{"formula": "CrNaTe2(01-12) surface", "sg": "P-3m1, #164", "xc": "r²SCAN", "surface ionisation energy [eV]": 4.37}
{"formula": "AlP", "sg": "F-43m, #216", "case": "fixed AlAs cell", "xc": "GW (G0W0 from PBE)", "theoretical band gap [eV]": 2.45, "experiment": "unstrained AlP (zincblende, F-43m): band gap 2.43 eV (300 K, indirect)"}
{"formula": "Al5Ru4Fe", "sg": "P4/mmm, #123", "xc": "r²SCAN", "Fe 3d projected DOS at the Fermi level (states/eV per Fe atom)": 0.42, "Ru 4d projected DOS at the Fermi level (states/eV per Ru atom)": 0.99, "Al 3p projected DOS at the Fermi level (states/eV per Al atom)": 0.13}
{"formula": "Ga2InScN4", "sg": "Cm, #8", "xc": "HSE06", "highest Γ-point phonon frequency of the simulation cell [cm⁻¹]": 676.4}
{"formula": "Sr2Au3Ga4Si2", "sg": "Cmmm", "xc": "r²SCAN", "total DOS at the Fermi energy calculated with SOC [per eV per atom]": 0.33}
{"formula": "C16H14O4", "sg": "P-1", "xc": "r2SCAN+rVV10", "average QTAIM atomic volume of C [Å^3]": 8.7, "average QTAIM atomic volume of H [Å^3]": 5.8, "average QTAIM atomic volume of O [Å^3]": 16.4}
{"formula": "MoTi3Ge2", "sg": "P-3m1, #164", "xc": "PBEsol", "resistivity–mean free path product in the basal plane [10⁻¹⁶ Ω m²]": 15.18, "ρλ figure of merit for c-axis transport [10⁻¹⁶ Ω m²]": 10.37, "ν_VRH": 0.378, "polycrystalline longitudinal sound velocity [km s⁻¹]": 5.634, "aggregate shear-wave velocity VS [km s⁻¹]": 2.493, "elastic Debye temperature θD [K]": 339.6}
{"formula": "Sn2Zn2AsP3", "sg": "C2, #5", "case": "tin antisite on the zinc site", "xc": "r2SCAN with HSE06 band edges", "luminescence band width at 300 K for capture of a hole by the defect with charge +1 [eV]": 0.31}
{"formula": "Sn2Au5Sb2", "sg": "C2/m, #12", "xc": "r2SCAN+rVV10", "width of the hyperbolic region [eV]": 0.00, "interband ε2 averaged over 800–2500 nm": 47}
{"formula": "PtNiZr2", "sg": "Amm2, #38", "xc": "r²SCAN", "maximum ρλ over the transport axes [×10⁻¹⁶ Ω m²]": 22.3}
{"formula": "AlIn4CuSe8", "sg": "P-42m, #111", "xc": "r2SCAN+rVV10", "number of electrons in occupied 4p states per Se atom": 4.6, "Se 4p-band center vs. VBM (occupied states) [eV]": -3.03}
{"formula": "IrMo2", "sg": "P-6m2, #187", "xc": "PET-OMat-S (machine-learned potential)", "softest optical mode frequency at q = 0 (negative if unstable) [cm⁻¹]": -61.95}
{"formula": "Cu2La6C", "sg": "P21/c, #14", "xc": "r²SCAN", "plasma frequency ωp [eV]": 1.92, "Fermi velocity vF (rms) [×10⁵ m/s]": 2.26, "bulk resistivity × electron mean free path [×10⁻¹⁶ Ω m²]": 32.0, "ωp,min [eV]": 1.65, "largest principal value of ωp [eV]": 2.13, "ρλ along the most favorable axis [×10⁻¹⁶ Ω m²]": 27.2}
{"formula": "Zn4HgS3Se2(100) surface", "sg": "Imm2, #44", "case": "t_film = 7.9 Å", "xc": "vdW-DF-cx", "surface electron affinity (EA) [eV]": 3.94}
{"formula": "Fe6Y2Sr4O15", "sg": "Fmm2, #42", "xc": "HSE06", "largest sphere-integrated Fe moment magnitude [μB]": 3.75, "largest sphere-integrated O moment magnitude [μB]": 0.25}
{"formula": "Sc2TiRh3", "sg": "Cmmm", "xc": "r²SCAN", "absorptive part of the interband relative permittivity at 3 eV": 13, "absorptive part of the interband relative permittivity at 5 eV": 13}
{"formula": "Nb3TaZr", "sg": "Cmcm, #63", "xc": "r²SCAN", "DOS at the Fermi level [per eV per atom]": 1.55}
{"formula": "RbBSe3", "sg": "P21/c, #14", "case": "hydrogen in an interstitial position", "xc": "r2SCAN+rVV10 with HSE06 band edges", "(+1/0) charge transition level above the VBM [eV]": 0.65, "(+1/0) charge transition level below the CBM [eV]": 1.85, "(0/-1) charge transition level above the VBM [eV]": 0.75, "(0/-1) charge transition level below the CBM [eV]": 1.75}
{"formula": "Hf4AgS8", "sg": "R-3m, #166", "xc": "r²SCAN", "R at λ = 450 nm [%]": 34, "R at λ = 550 nm [%]": 28, "R at λ = 633 nm [%]": 23, "R at λ = 650 nm [%]": 23}
{"formula": "tetragonal Ru2Ge3(100) surface", "case": "terminated by a half-occupied layer of Ge, with Ge and 2 Ru beneath", "xc": "r²SCAN", "γ_avg [J/m^2]": 2.07, "average isotropic surface stress (positive = tensile) [N/m]": 2.0}
{"formula": "Ag4Sc3Y", "sg": "Im-3m, #229", "xc": "PET-OMAD-S (machine-learned potential)", "bulk modulus B0 [GPa]": 80}
{"formula": "Mn5La4BaO15", "sg": "C2/m, #12", "xc": "r2SCAN+U", "maximum ρλ over the transport axes [×10⁻¹⁶ Ω m²]": 43.7, "transport spin polarization [%]": 100}
{"formula": "Mn2Co4Ga2C", "sg": "I4/mmm", "case": "(101) surface, 12.6 Å film", "xc": "r²SCAN", "near-Fermi-level density of states (DOS, window half-width ≈ 0.2 eV) [states/eV per atom]": 0.264, "electron spin polarization in an energy window around EF [%]": 45.37, "largest local magnetic moment (spin contribution) [μB]": 3.469}
{"formula": "CuSeO4", "sg": "P21/m, #11", "xc": "r²SCAN", "cell volume per atom [Å³/atom]": 12.2}